crystal  space group  functional  remark  magnetic moment [μB/formula unit]
Ca3NiMnO6  R-3c, rhombohedral  mBEEF  not the ground state  5.00
Co2Ag  I4/mmm, tetragonal  DFT-r2SCAN  doubtful: it relaxed to a cell whose proportions differ from the given one's by over 8%; another spin order may be lower  3.75